r2SCAN, harmonic run on WP in P-6m2 finished: r2SCAN ratio of the top to the bottom of the first phonon gap (1 if gapless) = 1.58, phonon zero-point energy computed with the r2SCAN functional = 50.0 meV/atom, harmonic vibrational entropy at 298 K from r2SCAN = 47.6 J/(mol K)